DFT results

We ran DFT (PBEsol) on YLiO2 [R-3m] and found that its E<sub>f</sub> is -2.92 eV/atom.
When tetragonal In<sub>3</sub>Y<sub>2</sub>La [P4/mmm] is calculated with r2SCAN meta-GGA, the stiffness coefficient c<sub>11</sub> is 69.7 GPa, the stiffness coefficient c<sub>12</sub> is 52.5 GPa, the stiffness coefficient c<sub>13</sub> is 50.9 GPa, the stiffness coefficient c<sub>33</sub> is 74.4 GPa, the stiffness coefficient c<sub>44</sub> is 46.3 GPa and the stiffness coefficient c<sub>66</sub> is 46.8 GPa.
When Ti4Mn3Ru [P4/mmm] is calculated with r2SCAN meta-GGA (remark: metallic, and in good metals electrons carry most of the heat), the K/μ is 1.61, the longitudinal speed of sound is 5.66 km/s, the transverse sound velocity is 3.30 km/s, the Debye velocity is 3.66 km/s, the characteristic Debye temperature Θ is 452 K and the minimum lattice thermal conductivity κ<sub>min</sub> is 1.2 W/m·K.
We ran r²SCAN+rVV10 with HSE06 band edges on the hydrogen interstitial (H<sub>i</sub>) in orthorhombic SnAg<sub>2</sub>Se<sub>3</sub> [Imm2] (in the growth that favours it most) and found that its E<sub>form</sub> (E<sub>F</sub> at midgap) is 1.05 eV.